Within PBEsol, K2H4SnS2O10 (P-1) is found to have a unit cell volume (19 atoms) of 247.8 Å³.
YAG (Y3Al5O12) was studied in PBE0, where its cell volume V equals 1725 Å³ and its number of formula units Z equals 8.
PbGeSTe (R3m) was studied in WC, where its unit-cell volume (hexagonal axes, Z = 3) equals 311.3 Å³ and its volume per atom equals 25.94 Å³.
Within optPBE-vdW, BeO (P42/mnm) is found to have a unit cell volume of 58.73 Å³ and a number of atoms in the cell of 8.
GaPt7 (Fm-3m) was studied in AM05, where its unit cell volume (32 atoms) equals 473.0 Å³ and its volume per atom equals 14.78 Å³.
VPdNi2Ge2 (P4mm) was studied in HSE06, where its unit cell volume (6 atoms) equals 79.20 Å³.
Within rSCAN, GeS2 (I-42d) is found to have a unit cell volume (12 atoms) of 287.7 Å³ and a volume per atom of 23.98 Å³.
BiInSe3 (R3m) was studied in r2SCAN+rVV10, where its cell volume V (hexagonal axes) equals 407.6 Å³, its number of formula units Z equals 3 and its volume per atom equals 27.17 Å³.
Hf3Zr3PtSb2 (P-62m) was studied in PET-OMat-S (machine-learned potential), where its volume of the unit cell equals 195.8 Å³ and its number of atoms in the cell equals 9.
In (P63/mmc) was studied in SCAN, where its volume of the unit cell (4 atoms) equals 103.7 Å³ and its volume per atom equals 25.92 Å³.
Cd3SeTe2 (P3m1) was studied in PBEsol, where its conventional cell volume equals 192.5 Å³ and its number of formula units Z equals 1.
CoPS3 (C2/m) was studied in rev-vdW-DF2, where its unit cell volume equals 346.5 Å³ and its number of atoms in the cell equals 20.
Rb2Cd2SSe2 (C2/m) was studied in PET-OMAD-S (machine-learned potential), where its cell volume equals 428.7 Å³, its number of formula units Z equals 2 and its volume per atom equals 30.62 Å³.
AgSb2Au (Cmmm) was studied in LDA, where its cell volume V equals 172.2 Å³, its number of atoms in the cell equals 8 and its volume per atom equals 21.52 Å³.
Ba2HgAs2 (I4/mmm) was studied in r2SCAN+rVV10, where its unit cell volume (Z = 2) equals 371.3 Å³.
Within SevenNet-0 (machine-learned potential), MnVSb2Br2 (Pm) (remark: doubtful: it relaxed to a cell whose proportions differ from the given one's by over 8%) is found to have a unit-cell volume of 166.5 Å³ and a number of formula units Z of 1.
Within PBEsol, BaAl2Ge2 (Fmmm) is found to have a conventional cell volume of 449.9 Å³ and a number of formula units Z of 4.
Within HSE06, SrCa3Co2Ag2N2 (Fmmm) is found to have a conventional cell volume of 756.9 Å³ and a number of formula units Z of 4.
Na3NbO4 (I-43m) was studied in r2SCAN, where its unit cell volume (Z = 8) equals 771.2 Å³.
Within PBEsol, ScFe (Pm-3m) is found to have a unit cell volume of 29.62 Å³ and a number of atoms in the cell of 2.
Ti2NbSb (P4/mmm) was studied in PBEsol, where its volume of the unit cell (4 atoms) equals 70.31 Å³.
ZrOS (F-43m) was studied in CHGNet 0.3.0 (machine-learned potential), where its unit cell volume (12 atoms) equals 193.6 Å³.
GeSi7 (P-4m2) was studied in Tersoff (force field), where its cell volume V (8 atoms) equals 162.7 Å³.
SrYGaO4 (I4mm) was studied in PBE, where its unit-cell volume equals 180.1 Å³ and its number of atoms in the cell equals 14.